Simulation summary

MgPd3 (P63/mmc) was studied in r2SCAN, where its excess of the DOS just below EF over the DOS just above EF equals 35 % and its min(DOS just below EF, DOS just above EF) equals 0.59 per eV per atom. monoclinic Hg3Bi4Sb2 (C2/m) was studied in r2SCAN+rVV10, where its excess of the DOS just below EF over the DOS just above EF equals -4.5 % and its min(DOS just below EF, DOS just above EF) equals 0.38 per eV per atom.